Calculated properties

According to r2SCAN+rVV10, PbTe in Fm-3m, No. 225 has a cell volume (8 atoms) of 273.3 Å³.
According to PET-OMat-S (machine-learned potential), LiZn4PBi2 in P4/mmm, No. 123 has a cell volume of 225.7 Å³, a number of formula units Z of 1 and a volume per atom of 28.21 Å³.